DFT (r2SCAN) predicts that Ag3 Al4 Co4 Cu1 Ni4 (Immm) (remark: another spin order may be lower) has a total magnetic moment of 4.60 μB per formula unit.
r2SCAN+rVV10 predicts that Br6 Cs2 Na1 Nb1 (Fm-3m) has a total magnetic moment of 0.00 μB/formula unit.
r2SCAN+D4 gives CrP4 (C2/c) (remark: in its own antiferromagnetic order) a net magnetic moment of 0.00 μB/formula unit.
DFT (r2SCAN) predicts that MgHfH4 (P63mc) has a magnetic moment of 0.00 μB per formula unit.
r2SCAN+rVV10 predicts that Ga1 Li1 Se2 (P2/m) has a total spin moment of 0.00 μB/formula unit.
DFT (r2SCAN) predicts that As4 Sc3 Ti1 (P4/mmm) has a net magnetic moment per formula unit of 0.00 μB.
DFT (r2SCAN) gives Au3 Cs4 F13 (I-4m2) a total magnetic moment of 0.00 μB/formula unit.
r2SCAN+U+rVV10 predicts that Cl6 Mg1 Mo1 Rb1 (P312) has a net moment of 3.00 μB/formula unit.
PBE+U predicts that BaFe2Al2O7 (C2/c) has a total magnetic moment of 0.00 μB per formula unit.
DFT-PBEsol gives Co3 Ni1 Ru3 (I4mm) (remark: doubtful; another spin order may be lower) a magnetic moment per formula unit of 3.57 μB.
DFT (r2SCAN) predicts that Hf5 Na1 Si7 Te7 Ti2 (C2/c) has a net magnetic moment per formula unit of 0.00 μB.
r2SCANh predicts that Ca1 Ge1 N2 (I-42d) has a total spin moment of 0.00 μB/formula unit.
DFT (r2SCAN) predicts that C2 Hf2 Lu2 N3 Zr1 (I4/mmm) has a net moment per formula unit of 0.00 μB.
DFT (r2SCAN) predicts that Bi2 Mn2 Ra1 (Pnma) has a total magnetic moment of 0.00 μB per formula unit.
DFT (r2SCAN) predicts that Al3 Pu1 (Pm-3m) has a net magnetic moment per formula unit of 0.00 μB.
DFT (r2SCAN) gives La2BiAs (R-3m) a magnetic moment per formula unit of 0.00 μB.